DFT results

compound & symmetry & functional & result \\
\hline
Sr$_4$CuAgN$_2$ & #38 & DFT-r2SCAN & energy above the ground-state hull 104 meV atom⁻¹; crystal binding energy relative to isolated atoms 3.38 eV atom⁻¹; density of states at the Fermi energy 0.09 per eV per atom; Sommerfeld constant without mass enhancement 1.76 mJ/(mol K²); mass density 4.82 g cm⁻³ \\
Mg$_2$Ni$_3$Ir & #166 & DFT-r2SCAN & energy above the ground-state hull 32 meV atom⁻¹; crystal binding energy relative to isolated atoms 4.31 eV atom⁻¹; density of states at the Fermi energy 0.75 per eV per atom; Sommerfeld constant without mass enhancement 10.68 mJ/(mol K²); mass density 8.48 g cm⁻³; DFT+SOC formation energy -0.231 eV atom⁻¹ \\
BaAl$_2$ & #74 & DFT-r2SCAN & energy above the ground-state hull 8 meV atom⁻¹; crystal binding energy relative to isolated atoms 3.36 eV atom⁻¹; density of states at the Fermi energy 0.11 per eV per atom; Sommerfeld constant without mass enhancement 0.78 mJ/(mol K²); mass density 3.89 g cm⁻³ \\
La6C2O3N & C2/m & DFT-r2SCAN & energy above the ground-state hull 29 meV atom⁻¹; crystal binding energy relative to isolated atoms 6.24 eV atom⁻¹; density of states at the Fermi energy 0.18 per eV per atom; Sommerfeld constant without mass enhancement 4.9 mJ/(mol K²); mass density 6.80 g cm⁻³ \\
Sr$_3$Au$_2$In$_9$ & #71 & DFT-r2SCAN & energy above the ground-state hull 50 meV atom⁻¹; crystal binding energy relative to isolated atoms 2.91 eV atom⁻¹; density of states at the Fermi energy 0.32 per eV per atom; Sommerfeld constant without mass enhancement 10.4 mJ/(mol K²); mass density 7.62 g cm⁻³; DFT+SOC formation energy -0.498 eV atom⁻¹ \\
NaPtAuO$_4$ & #74 & DFT-r2SCAN & energy above the ground-state hull 75 meV atom⁻¹; crystal binding energy relative to isolated atoms 3.79 eV atom⁻¹; density of states at the Fermi energy 0.58 per eV per atom; Sommerfeld constant without mass enhancement 9.52 mJ/(mol K²); mass density 8.36 g cm⁻³; DFT+SOC formation energy -0.732 eV atom⁻¹ \\
Pt$_6$Zn$_5$Si & #71 & DFT-r2SCAN & energy above the ground-state hull 24 meV atom⁻¹; crystal binding energy relative to isolated atoms 4.47 eV atom⁻¹; density of states at the Fermi energy 0.20 per eV per atom; Sommerfeld constant without mass enhancement 5.5 mJ/(mol K²); mass density 14.97 g cm⁻³; DFT+SOC formation energy -0.591 eV atom⁻¹ \\
PdAu4 & C2/m & DFT-r2SCAN & energy above the ground-state hull 18 meV atom⁻¹; crystal binding energy relative to isolated atoms 3.61 eV atom⁻¹; density of states at the Fermi energy 0.27 per eV per atom; Sommerfeld constant without mass enhancement 3.25 mJ/(mol K²); mass density 17.35 g cm⁻³; DFT+SOC formation energy -0.061 eV atom⁻¹ \\
ordered Hg$_{0.5}$Zn$_{0.5}$O & #122 & DFT-r2SCAN & energy above the ground-state hull 97 meV atom⁻¹; crystal binding energy relative to isolated atoms 2.83 eV atom⁻¹; density of states at the Fermi energy 0.017 per eV per atom; Sommerfeld constant without mass enhancement 0.08 mJ/(mol K²); mass density 8.61 g cm⁻³; DFT+SOC formation energy -0.920 eV atom⁻¹ \\
Pd$_3$BiAs & #71 & DFT-r2SCAN & energy above the ground-state hull 50 meV atom⁻¹; crystal binding energy relative to isolated atoms 3.78 eV atom⁻¹; density of states at the Fermi energy 0.48 per eV per atom; Sommerfeld constant without mass enhancement 5.60 mJ/(mol K²); mass density 10.71 g cm⁻³; DFT+SOC formation energy -0.269 eV atom⁻¹ \\
CaFeTi$_2$N$_4$ & #63 & DFT-r2SCAN & energy above the ground-state hull 56 meV atom⁻¹; crystal binding energy relative to isolated atoms 5.70 eV atom⁻¹; density of states at the Fermi energy 0.31 per eV per atom; Sommerfeld constant without mass enhancement 5.76 mJ/(mol K²); mass density 4.72 g cm⁻³ \\
Y$_3$Sc & #44 & DFT-r2SCAN & energy above the ground-state hull 35 meV atom⁻¹; crystal binding energy relative to isolated atoms 4.06 eV atom⁻¹; density of states at the Fermi energy 0.87 per eV per atom; Sommerfeld constant without mass enhancement 8.20 mJ/(mol K²); mass density 4.11 g cm⁻³ \\
ZrRhSn & #189 & DFT-r2SCAN & energy above the ground-state hull 13 meV atom⁻¹; crystal binding energy relative to isolated atoms 5.62 eV atom⁻¹; density of states at the Fermi energy 0.22 per eV per atom; Sommerfeld constant without mass enhancement 1.56 mJ/(mol K²); mass density 9.11 g cm⁻³; DFT+SOC formation energy -0.824 eV atom⁻¹ \\
BaRh$_5$As$_2$ & #71 & DFT-r2SCAN & energy above the ground-state hull 62 meV atom⁻¹; crystal binding energy relative to isolated atoms 4.90 eV atom⁻¹; density of states at the Fermi energy 0.45 per eV per atom; Sommerfeld constant without mass enhancement 8.48 mJ/(mol K²); mass density 9.55 g cm⁻³ \\
Sc$_4$Ir$_3$Zn & #166 & DFT-r2SCAN & energy above the ground-state hull 0.0 meV atom⁻¹; crystal binding energy relative to isolated atoms 5.84 eV atom⁻¹; density of states at the Fermi energy 0.32 per eV per atom; Sommerfeld constant without mass enhancement 6.08 mJ/(mol K²); mass density 10.08 g cm⁻³; DFT+SOC formation energy -0.956 eV atom⁻¹ \\
Ba$_2$Al$_7$Si & #115 & DFT-r2SCAN & energy above the ground-state hull 46 meV atom⁻¹; crystal binding energy relative to isolated atoms 3.64 eV atom⁻¹; density of states at the Fermi energy 0.21 per eV per atom; Sommerfeld constant without mass enhancement 5.0 mJ/(mol K²); mass density 3.50 g cm⁻³ \\
CaLaPd2As2 & P-3m1 & DFT-r2SCAN & energy above the ground-state hull 0.0 meV atom⁻¹; crystal binding energy relative to isolated atoms 4.57 eV atom⁻¹; density of states at the Fermi energy 0.24 per eV per atom; Sommerfeld constant without mass enhancement 3.36 mJ/(mol K²); mass density 6.85 g cm⁻³ \\
Ti$_3$WB$_4$ & #6 & DFT-r2SCAN & energy above the ground-state hull 0.0 meV atom⁻¹; crystal binding energy relative to isolated atoms 6.72 eV atom⁻¹; density of states at the Fermi energy 0.38 per eV per atom; Sommerfeld constant without mass enhancement 7.20 mJ/(mol K²); mass density 7.40 g cm⁻³; DFT+SOC formation energy -0.868 eV atom⁻¹ \\
Sr2PdAgIn4 & Amm2 & DFT-r2SCAN & energy above the ground-state hull 18 meV atom⁻¹; crystal binding energy relative to isolated atoms 3.08 eV atom⁻¹; density of states at the Fermi energy 0.38 per eV per atom; Sommerfeld constant without mass enhancement 7.20 mJ/(mol K²); mass density 6.92 g cm⁻³ \\
Y$_3$Cu$_4$Al$_2$ & #12 & DFT-r2SCAN & energy above the ground-state hull 38 meV atom⁻¹; crystal binding energy relative to isolated atoms 4.27 eV atom⁻¹; density of states at the Fermi energy 0.64 per eV per atom; Sommerfeld constant without mass enhancement 13.50 mJ/(mol K²); mass density 5.57 g cm⁻³ \\
Fr$_2$Tl$_2$Pb & #15 & DFT-r2SCAN & energy above the ground-state hull 30 meV atom⁻¹; density of states at the Fermi energy 0.25 per eV per atom; Sommerfeld constant without mass enhancement 2.95 mJ/(mol K²); mass density 7.41 g cm⁻³; DFT+SOC formation energy -0.249 eV atom⁻¹ \\
MgHf$_2$Pt$_3$ & #74 & DFT-r2SCAN & energy above the ground-state hull 78 meV atom⁻¹; crystal binding energy relative to isolated atoms 6.29 eV atom⁻¹; density of states at the Fermi energy 0.53 per eV per atom; Sommerfeld constant without mass enhancement 7.50 mJ/(mol K²); mass density 14.91 g cm⁻³; DFT+SOC formation energy -1.021 eV atom⁻¹ \\
HfZr$_2$Ni$_3$PdAs$_4$ & #6 & DFT-r2SCAN & energy above the ground-state hull 42 meV atom⁻¹; crystal binding energy relative to isolated atoms 5.14 eV atom⁻¹; density of states at the Fermi energy 0.16 per eV per atom; Sommerfeld constant without mass enhancement 4.2 mJ/(mol K²); mass density 8.64 g cm⁻³; DFT+SOC formation energy -0.840 eV atom⁻¹ \\
CaYRh$_2$ & #123 & DFT-r2SCAN & energy above the ground-state hull 18 meV atom⁻¹; crystal binding energy relative to isolated atoms 4.90 eV atom⁻¹; density of states at the Fermi energy 0.35 per eV per atom; Sommerfeld constant without mass enhancement 3.32 mJ/(mol K²); mass density 7.00 g cm⁻³ \\